{"formula": "V2AuSn", "sg": "I4/mmm", "xc": "DFT (r2SCAN)", "real part of the relative permittivity at 633 nm": 12, "imaginary part of the dielectric function at 633 nm": 23}
{"formula": "Al15Mg2Ca2", "sg": "No. 166", "xc": "DFT (r2SCAN)", "real part of the relative permittivity at 633 nm": -30, "imaginary part of the dielectric function at 633 nm": 32}
{"formula": "PdNi4Ta", "sg": "No. 216", "xc": "DFT (r2SCAN)", "real part of the relative permittivity at 633 nm": -8.1, "imaginary part of the dielectric function at 633 nm": 27}
{"formula": "TaMoC", "sg": "P3m1", "xc": "DFT (r2SCAN)", "real part of the relative permittivity at 633 nm": 1.5, "imaginary part of the dielectric function at 633 nm": 23}
{"formula": "Zr2Hf5Sc", "sg": "No. 42", "xc": "DFT (r2SCAN)", "real part of the relative permittivity at 633 nm": 5.9, "imaginary part of the dielectric function at 633 nm": 26}
{"formula": "SnCuPd2", "sg": "No. 225", "xc": "DFT (r2SCAN)", "real part of the relative permittivity at 633 nm": -5.8, "imaginary part of the dielectric function at 633 nm": 7.0}
{"formula": "Zr3CTe", "sg": "No. 63", "xc": "DFT (r2SCAN)", "real part of the relative permittivity at 633 nm": -1.2, "imaginary part of the dielectric function at 633 nm": 18}
{"formula": "Pd5Mg", "sg": "No. 65", "xc": "DFT (r2SCAN)", "real part of the relative permittivity at 633 nm": -12, "imaginary part of the dielectric function at 633 nm": 18}
{"formula": "Er2Pt", "sg": "Pnma", "xc": "DFT (r2SCAN)", "real part of the relative permittivity at 633 nm": 2.9, "imaginary part of the dielectric function at 633 nm": 18}
{"formula": "Zn4Cu2Rh", "sg": "No. 65", "xc": "DFT (r2SCAN)", "real part of the relative permittivity at 633 nm": -14, "imaginary part of the dielectric function at 633 nm": 17}
{"formula": "IrLaGe", "sg": "No. 62", "xc": "DFT (r2SCAN)", "real part of the relative permittivity at 633 nm": 1.6, "imaginary part of the dielectric function at 633 nm": 14}
{"formula": "ZrBi2F11", "sg": "No. 72", "xc": "DFT (r2SCAN)", "real part of the relative permittivity at 633 nm": 1.7, "imaginary part of the dielectric function at 633 nm": 0.71}
{"formula": "Ni2TaMg", "sg": "No. 123", "xc": "DFT (r2SCAN)", "real part of the relative permittivity at 633 nm": -6.2, "imaginary part of the dielectric function at 633 nm": 15}
{"formula": "Ga5Ir2La", "sg": "No. 71", "xc": "DFT (r2SCAN)", "real part of the relative permittivity at 633 nm": -1.3, "imaginary part of the dielectric function at 633 nm": 19}
{"formula": "BiY6Sb2Te3", "sg": "No. 12", "xc": "r2SCAN+rVV10", "real part of the relative permittivity at 633 nm": 7.4, "imaginary part of the dielectric function at 633 nm": 4.7}
{"formula": "AgPdScY", "sg": "No. 99", "xc": "DFT (r2SCAN)", "real part of the relative permittivity at 633 nm": -4.5, "imaginary part of the dielectric function at 633 nm": 8.4}
{"formula": "GaNi7Sb2", "sg": "No. 139", "xc": "DFT (r2SCAN)", "real part of the relative permittivity at 633 nm": -12, "imaginary part of the dielectric function at 633 nm": 18}
{"formula": "NiYbH3", "sg": "No. 221", "xc": "DFT (r2SCAN)", "real part of the relative permittivity at 633 nm": 4.2, "imaginary part of the dielectric function at 633 nm": 4.6}
{"formula": "Ga3Pd4Y2", "sg": "No. 64", "xc": "DFT (r2SCAN)", "real part of the relative permittivity at 633 nm": -5.6, "imaginary part of the dielectric function at 633 nm": 16}
{"formula": "Y3LaTe4", "sg": "No. 65", "xc": "r2SCAN+rVV10", "real part of the relative permittivity at 633 nm": -1.9, "imaginary part of the dielectric function at 633 nm": 3.4}
{"formula": "Al2InPd9", "sg": "No. 123", "xc": "DFT (r2SCAN)", "real part of the relative permittivity at 633 nm": -3.4, "imaginary part of the dielectric function at 633 nm": 33}
{"formula": "NpMgK2O6", "sg": "No. 225", "xc": "DFT (r2SCAN)", "real part of the relative permittivity at 633 nm": 5.1, "imaginary part of the dielectric function at 633 nm": 2.2}
{"formula": "HfGeS", "sg": "P4/nmm", "xc": "DFT (r2SCAN)", "real part of the relative permittivity at 633 nm": 12, "imaginary part of the dielectric function at 633 nm": 12}
{"formula": "Zn3Ru", "sg": "No. 221", "xc": "DFT (r2SCAN)", "real part of the relative permittivity at 633 nm": 3.4, "imaginary part of the dielectric function at 633 nm": 8.1}